Crystal, Symmetry, Case, Theory, Result
PdMgCa₂, No. 123, -, r2SCAN, mean atoms-in-molecules (AIM) basin volume for Ca 15.8 Å3; mean atoms-in-molecules (AIM) basin volume for Mg 38.2 Å3; mean atoms-in-molecules (AIM) basin volume for Pd 35.3 Å3
C₉H₇IN₂O, No. 2, -, r2SCAN+rVV10 shifted to the HSE06 gap, long-wavelength index of refraction 1.86; electronic part of the relative permittivity (ε_el) 3.44; n at 589 nm 1.92; long-wavelength Δn 0.491; birefringence at 589 nm 0.558; Abbe number V_d 16
Al₂Sn₄O₁₂, No. 2, -, r2SCAN+rVV10, enthalpy of formation -1.90 eV/atom
Mn₃GeBr₈, No. 166, -, r2SCAN+U+rVV10, number of 3d electrons per manganese atom in filled states 5.2; barycentre of the filled part of the Mn 3d band referenced to the valence band edge E_v -3.68 eV; number of 4s electrons per germanium atom in filled states 2.0; barycentre of the filled part of the Ge 4s band referenced to the valence band edge E_v -6.10 eV; number of 4p electrons per germanium atom in filled states 1.7; number of 4p electrons per bromine atom in filled states 5.5
WTeBr₉, No. 11, -, r2SCAN+U+rVV10, elastic stiffness C44 3.2 GPa; elastic stiffness C55 4.4 GPa; elastic stiffness C66 7.6 GPa; elastic stiffness C15 -0.8 GPa; elastic stiffness C25 1.1 GPa; elastic stiffness C35 0.8 GPa
CoTeSe, P3m1, -, r2SCAN+rVV10, optical reflectivity R at 450 nm 51 %; optical reflectivity R at 550 nm 53 %; optical reflectivity R at 633 nm 51 %; optical reflectivity R at 650 nm 49 %
Y₄SiPS₂, No. 10, -, r2SCAN, mean net atomic charge of Y from Bader analysis 1.79 e; mean net atomic charge of Si from Bader analysis -2.09 e; mean net atomic charge of P from Bader analysis -1.97 e; mean net atomic charge of S from Bader analysis -1.55 e
TaNdNaKO₅, No. 129, at T = 300 K, r2SCAN, "a-axis phonon thermal conductivity κ_ph 3.1 W/m·K; LTC along the b-axis 3.1 W/m·K; κ_L,c 2.0 W/m·K"
Nb₂ZnEu₃O₉, No. 164, -, r2SCAN, number of 5d electrons per europium atom in filled states 0.8; barycentre of the filled part of the Eu 5d band referenced to the valence band edge E_v -5.67 eV; number of 4f electrons per europium atom in filled states 6.9; barycentre of the filled part of the Eu 4f band referenced to the valence band edge E_v -0.13 eV; number of 3d electrons per zinc atom in filled states 9.9; barycentre of the filled part of the Zn 3d band referenced to the valence band edge E_v -6.66 eV
Ga₂RhCoFe₂Ti₂, No. 115, -, r2SCAN, fractional change in magnetic moment per fractional change in volume 15.7; bulk modulus under hydrostatic loading 194 GPa
WHfN₃, No. 62, -, r2SCAN, volume 10.1 Å³ per atom
VMnSe₄, No. 12, -, r2SCAN+rVV10, net spin moment 0.69 μB per atom
Pb₂Sb₂S₅, No. 62, -, HSE06, calculated band-gap energy 1.53 eV
δ′-strontium metasilicate, -, "fluorine incorporated on the oxygen sublattice, 4e site at (0.4, 0.63, 0.55), most favorable growth conditions for the defect", r2SCAN with HSE06 band edges, E_form (E_F at midgap) 0.15 eV
Sn₂Ca₆NH, No. 225, at T = 600 K, r2SCAN, median heat-carrier MFP 13 nm; thermal-conductivity-weighted median phonon group velocity 2.6 km s⁻¹; median τ_ph (heat carriers) 4.5 ps
P₄ON₆, No. 58, -, r2SCAN, volume 13.0 Å³ per atom